PbThMo10Re2Se6S10 [P-1]; r2SCAN; volume of the unit cell (Z = 1) 586.2 Å³
ZnSiO₂ [P3̄]; r2SCAN; conventional cell volume (Z = 16) 975.4 Å³; volume per atom 15.24 Å³